Calculated properties

| Crystal | Space group | Theory | Result |
|---|---|---|---|
| Gd2OsC4 | Ibam | PBE+U | conventional cell volume (Z = 4) 402.4 Å³ |
| NpCl2F2 | P-1 | r2SCAN+rVV10 | conventional cell volume (10 atoms) 218.1 Å³ |
| CsThS2F | P21/m | PET-MAD-S 1.6 (machine-learned potential) | conventional cell volume 319.6 Å³; number of formula units Z 2 |
| Li2RhIn | F-43m | DFT-r2SCAN | conventional cell volume (16 atoms) 247.6 Å³ |
| Ti3N | R-3c | DFT-HSE06 | conventional cell volume (hexagonal axes) 325.5 Å³; number of formula units Z 6 |
| CuAu6In2 | C2/m | DFT-r2SCAN | conventional cell volume 319.7 Å³; number of formula units Z 2 |
| CrCo | Pmma | DFT-PBEsol | conventional cell volume 41.68 Å³; number of atoms in the cell 4 |
| LiPt2Ge | Fm-3m | rev-vdW-DF2 | conventional cell volume (16 atoms) 226.2 Å³; volume per atom 14.14 Å³ |